Calculated properties

According to r2SCAN, Ni₂Zr₂Hf [P4/mbm, no. 127] has a total magnetization per formula unit of 0.00 Bohr magnetons.

At the PBE level, MoCr₂O₉ [P3̄m1, no. 164] shows a net moment per formula unit of 0.50 μB.

According to r2SCAN, Hf3ZnB4 [P-6m2] has a net magnetic moment of 0.00 μB/formula unit.

At the r2SCAN level, Sr4MnO5 [R-3m] shows a net magnetic moment of 0.00 μB per formula unit.

According to vdW-DF3-opt2, SnInSeCl [Cmcm, no. 63] has a magnetic moment of 0.00 μB/formula unit.

At the r2SCAN level, SnGa₂MgO₆ [P1̄, no. 2] shows a net magnetic moment of 0.00 μB per formula unit.

At the r2SCAN level, KSiON [Pca2₁, no. 29] shows a total magnetic moment of 0.00 μB/formula unit.

At the r2SCAN+rVV10 level, ReWSe₄ [P6̄m2, no. 187] (remark: another spin order may be lower) shows a total spin moment of 1.00 μB per formula unit.